Computed values

Task: estimate the r²SCAN+rVV10 result for NpSc3Cs3Se8 (#166).
Answer: Cs-site Vzz -14.7 ×10²¹ V/m², ηQ(Cs) 0.61, modulus of the cesium nuclear quadrupole coupling e²Qq/h 1.22 MHz, highest NQR transition frequency for Cs 0.251 MHz, Sc-site Vzz -0.29 ×10²¹ V/m² and ηQ(Sc) 0.48

Q: What does r²SCAN give for ZnBiBa2O6 (#225)?
A: The Ba-site Vzz is 0.00 ×10²¹ V/m², the Bi-site Vzz is 0.00 ×10²¹ V/m², the Zn-site Vzz is 0.00 ×10²¹ V/m², the O-site Vzz is 13.4 ×10²¹ V/m², the ηQ(O) is 0.00 and the modulus of the oxygen nuclear quadrupole coupling e²Qq/h is 8.31 MHz.

Q: What does r²SCAN give for Co2Mg5Sc4 (#10)?
A: The Co-site Vzz is 5.08 ×10²¹ V/m², the ηQ(Co) is 0.10, the modulus of the cobalt nuclear quadrupole coupling e²Qq/h is 51.6 MHz and the highest NQR transition frequency for Co is 11.0 MHz.

Q: What does r²SCAN give for Ba2P6O17 (#14)?
A: The Ba-site Vzz is -10.6 ×10²¹ V/m², the ηQ(Ba) is 0.50, the modulus of the barium nuclear quadrupole coupling e²Qq/h is 60.7 MHz and the highest NQR transition frequency for Ba is 31.6 MHz.

Task: estimate the r²SCAN result for Na2RuTeO6 (R3).
Answer: Ru-site Vzz -18.2 ×10²¹ V/m², ηQ(Ru) 0.00, modulus of the ruthenium nuclear quadrupole coupling e²Qq/h 202 MHz, highest NQR transition frequency for Ru 60.7 MHz, Te-site Vzz 4.71 ×10²¹ V/m² and ηQ(Te) 0.00

Q: What does r²SCAN+rVV10 give for AlCuRb2P2 (#72)?
A: The P-site Vzz is 0.57 ×10²¹ V/m² and the ηQ(P) is 0.20.

Q: What does r²SCAN give for Ag7SeS2F2 (#44)?
A: The Se-site Vzz is -15.9 ×10²¹ V/m², the ηQ(Se) is 0.01, the S-site Vzz is 2.32 ×10²¹ V/m², the ηQ(S) is 0.60, the modulus of the sulfur nuclear quadrupole coupling e²Qq/h is 3.89 MHz and the highest NQR transition frequency for S is 2.06 MHz.

Q: What does r²SCAN+rVV10 give for C14H14CoN2O8 (#2)?
A: The N-site Vzz is 4.81 ×10²¹ V/m², the ηQ(N) is 0.29, the modulus of the nitrogen nuclear quadrupole coupling e²Qq/h is 2.38 MHz, the highest NQR transition frequency for N is 1.96 MHz, the Co-site Vzz is -13.0 ×10²¹ V/m² and the ηQ(Co) is 0.65.

Q: What does r²SCAN give for Sc2RhGeSi (C2/m)?
A: The Rh-site Vzz is 4.14 ×10²¹ V/m², the ηQ(Rh) is 0.21, the Ge-site Vzz is 9.20 ×10²¹ V/m², the ηQ(Ge) is 0.36, the modulus of the germanium nuclear quadrupole coupling e²Qq/h is 43.6 MHz and the highest NQR transition frequency for Ge is 7.19 MHz.

Task: estimate the r²SCAN+rVV10 result for KVPS5 (C2/m).
Answer: K-site Vzz -1.39 ×10²¹ V/m², ηQ(K) 0.50, modulus of the potassium nuclear quadrupole coupling e²Qq/h 2.02 MHz, highest NQR transition frequency for K 1.05 MHz, V-site Vzz -4.99 ×10²¹ V/m² and ηQ(V) 0.01

Q: What does r²SCAN give for Pd3BaSi2 (#12)?
A: The Ba-site Vzz is -15.4 ×10²¹ V/m², the ηQ(Ba) is 0.35, the modulus of the barium nuclear quadrupole coupling e²Qq/h is 87.9 MHz and the highest NQR transition frequency for Ba is 44.8 MHz.

Q: What does r²SCAN give for Al3TiZr5 (#193)?
A: The Ti-site Vzz is -1.14 ×10²¹ V/m², the ηQ(Ti) is 0.01, the modulus of the titanium nuclear quadrupole coupling e²Qq/h is 6.84 MHz, the highest NQR transition frequency for Ti is 1.47 MHz, the Al-site Vzz is -1.08 ×10²¹ V/m² and the ηQ(Al) is 0.11.

Task: estimate the r²SCAN+rVV10 result for C6H9NO6 (Cc).
Answer: N-site Vzz -2.50 ×10²¹ V/m², ηQ(N) 0.17, modulus of the nitrogen nuclear quadrupole coupling e²Qq/h 1.23 MHz and highest NQR transition frequency for N 0.978 MHz

Q: What does r²SCAN give for BiIn2Pd9 (#123)?
A: The Bi-site Vzz is 4.34 ×10²¹ V/m², the ηQ(Bi) is 0.00, the modulus of the bismuth nuclear quadrupole coupling e²Qq/h is 44.3 MHz and the highest NQR transition frequency for Bi is 7.38 MHz.

Q: What does r²SCAN+U give for Li4CoF6 (Cmcm)?
A: The Co-site Vzz is 4.10 ×10²¹ V/m², the ηQ(Co) is 0.81, the modulus of the cobalt nuclear quadrupole coupling e²Qq/h is 41.6 MHz and the highest NQR transition frequency for Co is 8.29 MHz.

Q: What does r²SCAN give for Ag3TeS3 (#11)?
A: The Te-site Vzz is -95.1 ×10²¹ V/m² and the ηQ(Te) is 0.22.